Simulation summary

We ran PET-MAD-S 1.6 (machine-learned potential) on L12 Pt3Ga (Pm-3m) and found that its volume of the unit cell is 59.74 Å³ and its number of atoms in the cell is 4. We ran r2SCAN on NiRh (C2) and found that its volume of the unit cell (12 atoms) is 148.9 Å³.